First-principles data

Crystal  Symmetry  Functional  Result
tetragonal WVN  P4/nmm  r2SCAN meta-GGA  average QTAIM charge of V 1.46 e; average QTAIM charge of W 0.15 e; average QTAIM charge of N -1.61 e
orthorhombic C₆H₆N₄NiS₂  P2₁2₁2₁  r2SCAN+rVV10  average QTAIM charge of Ni 1.26 e; average QTAIM charge of C 0.53 e; average QTAIM charge of N -1.38 e; average QTAIM charge of H 0.11 e; average QTAIM charge of S 0.19 e
orthorhombic Al₃Fe₃Cr₂  Immm  r2SCAN meta-GGA  average QTAIM charge of Cr 0.06 e; average QTAIM charge of Fe -1.59 e; average QTAIM charge of Al 1.55 e
monoclinic C₇H₁₅NO₃  P2₁  r2SCAN+rVV10  average QTAIM charge of C 0.45 e; average QTAIM charge of H 0.11 e; average QTAIM charge of O -1.27 e; average QTAIM charge of N -1.03 e